Simulation summary

r²SCAN run on intermetallic BaPd₃Zn₂ [P6/mmm, #191] finished: ħω_p = 4.9 eV, rms electron speed at E_F = 0.78 ×10⁶ m/s, logarithmic average phonon frequency ω_log = 11 meV, coupling-weighted RMS phonon energy = 14 meV, product λ⟨ω²⟩ of electron-phonon coupling strength and mean-square phonon energy = 41 meV², phonon energy ħω where cumulative λ(ω) reaches λ/2 = 12 meV